Calculated properties

double perovskite La₂NiIrO₆ was studied in r2SCAN+U, where its bandgap pressure coefficient α_P equals -7.9 meV/GPa, its calculated bandgap volume deformation potential α_V equals 1.35 eV, its calculated volume deformation potential of the minimum direct band gap equals 0.98 eV, its d(log moment)/d(log volume) equals 0.28 and its bulk modulus equals 170 GPa. C₁₆H₁₂FeN₈ [C2/c] was studied in r2SCAN+rVV10, where its zz component of the Fe electric-field-gradient tensor in its principal axis system equals -2.18 ×10²¹ V/m² and its EFG asymmetry parameter η at the Fe site equals 0.31. Rb6Zn2O5 [C2/m] was studied in r²SCAN, where its electron band mass equals 0.41 m_0. Within r²SCAN, the (011) surface of SnGe3O8 [Immm] (ending in 2 O over 2 Ge and, on the other side, ending in 2 O over SnGe) is found to have an average surface formation energy of 1.19 J/m^2 and an average isotropic surface stress (positive = tensile) of 2.4 N/m.